Calculated properties

Within DFT-r2SCAN, Ti2Ni9Pd (P4/mmm) is found to have a width of the hyperbolic region of 0.00 eV and an absorptive part ε$_2$ of the interband dielectric function averaged from 800 to 2500 nm of 52.

Within r2SCAN+rVV10, Te$_2$Zr$_3$ (I4/mmm) is found to have an exfoliation energy normalised by in-plane area of 27.8 meV/Å².

Within DFT-r2SCAN, AgInS$_4$Zn$_2$ (I$\bar{4}$2m) (remark: signs depend on the cell's orientation) is found to have a piezoelectric strain coefficient d$_{14}$ of -6.4 pC/N and a piezoelectric strain coefficient d$_{36}$ of -5.0 pC/N.

Within DFT-r2SCAN, GeNaS$_7$Sm$_3$ (P6$_3$) is found to have a highest longitudinal-optic (LO) polar mode frequency of 438 cm⁻¹.

Within DFT-HSE06, a Ti substitutional on Hf (Ti$_{\mathrm{Hf}}$) in amorphous O$_{66.67}$Hf$_{33.33}$ (mean value for the sites sampled) (remark: this method failed its lab check; a learned potential made the glass) is found to have a (+1/0) donor level above the valence band of 0.71 eV, a (+1/0) donor level below the conduction band of 4.91 eV, a (0/−1) acceptor level above the valence band of 3.83 eV, a (0/−1) acceptor level below the conduction band of 1.79 eV, a (−1/−2) double acceptor level above the valence band of 5.19 eV and a (−1/−2) double acceptor level below the conduction band of 0.43 eV.

CoV$_3$Zr$_2$ (Amm2) was studied in DFT-r2SCAN, where its 4d-projected local density of states at the Fermi level per eV per zirconium atom equals 0.73, its 3d-projected local density of states at the Fermi level per eV per vanadium atom equals 0.88 and its 3d-projected local density of states at the Fermi level per eV per cobalt atom equals 0.53.

Within r2SCAN+rVV10, Pt$_3$Sb$_4$Te$_2$ (P31m) is found to have a heat of formation of -0.38 eV/atom.

Ga$_6$LaZn (P4/mmm) was studied in DFT-r2SCAN, where its B$_0$ equals 72 GPa.

copper(111) on an orthorhombic perovskite-structured sodium tantalate (120) substrate was studied in r2SCAN+rVV10, where its separation between the metal and substrate slabs equals 2.04 Å.

Within DFT-r2SCAN, C$_3$Nb$_2$Zr (Immm) is found to have a relative width of the superconducting gap distribution on the Fermi surface (r2SCAN functional) of 31 %, a ξ$_{clean}$ of 62 nm, an intrinsic London penetration depth calculated with r²SCAN of 43 nm, a λ$_{ep}$⟨(ħω)²⟩ with the r²SCAN functional of 1253 meV² and a logarithmic average phonon frequency ω$_{log}$ in r2SCAN of 28.1 meV.

Fe$_4$MgNiO$_8$ (R3m) was studied in r2SCAN+U, where its nickel 3d occupation number per atom equals 8.2, its VBM-referenced center of mass of the occupied Ni 3d partial DOS equals -2.57 eV, its iron 3d occupation number per atom equals 5.7, its VBM-referenced center of mass of the occupied Fe 3d partial DOS equals -5.98 eV, its oxygen 2p occupation number per atom equals 5.2 and its VBM-referenced center of mass of the occupied O 2p partial DOS equals -3.19 eV.

Within HSE12s, ordered Ba$_{0.8}$Sr$_{0.2}$Zn (P4/mmm) is found to have a theoretical band gap of 0.00 eV.